First-principles data

| Compound | Symmetry | Functional | Result |
|---|---|---|---|
| Ta4NbB6 | Cmmm | r2SCAN meta-GGA | unit cell volume (Z = 2) 234.7 Å³ |
| monoclinic CdHg$_2$S$_6$Zn$_3$ | #8 | r2SCAN meta-GGA | unit cell volume (Z = 2) 541.4 Å³ |
| tetragonal tin(II) selenide | #107 | r2SCAN+rVV10 | unit cell volume (Z = 2) 107.7 Å³; volume per atom 26.93 Å³ |
| Na2Zn2AsP | P-6m2 | r2SCAN+rVV10 | unit cell volume 122.2 Å³; number of formula units Z 1; volume per atom 20.36 Å³ |
| orthorhombic O$_4$TiV | #65 | SevenNet-0 (machine-learned potential) | unit cell volume (Z = 2) 126.2 Å³ |
| tetragonal FeGaMnW | #111 | r2SCAN meta-GGA | unit cell volume (16 atoms) 199.2 Å³ |
| monoclinic AlLiP$_2$S$_6$ | #5 | r2SCAN+rVV10 | unit cell volume (Z = 2) 392.0 Å³; volume per atom 19.60 Å³ |
| hexagonal vanadium(II) oxide | #194 | r2SCAN+U | unit cell volume (Z = 6) 121.6 Å³ |
| Pb2SrS3 | P-3m1 | DFT-LDA | unit cell volume (Z = 1) 154.6 Å³ |
| MnPdOSe | Cm | PET-OMat-S (machine-learned potential) | unit cell volume (8 atoms) 133.0 Å³; volume per atom 16.63 Å³ |
| rhombohedral NY$_2$ | #166 | GGA-PBEsol | unit cell volume (hexagonal axes) 182.9 Å³; number of atoms in the cell 9 |
| IrNi3Au6Al2 | P3m1 | r2SCAN+rVV10 | unit cell volume 187.4 Å³; number of formula units Z 1 |
| hexagonal Hf$_3$N$_2$Sn | #194 | r2SCAN meta-GGA | unit cell volume 178.2 Å³; number of atoms in the cell 12; volume per atom 14.85 Å³ |
| rutile GeO2 | P42/mnm | optB88-vdW | unit cell volume 57.84 Å³; number of formula units Z 2 |
| monoclinic C$_4$CrHfZr$_2$ | #12 | MACE-MPA-0 (machine-learned potential) | unit cell volume (16 atoms) 189.5 Å³ |
| monoclinic EuK$_2$Se$_5$Si | #14 | optB86b-vdW | unit cell volume (Z = 4) 1001 Å³ |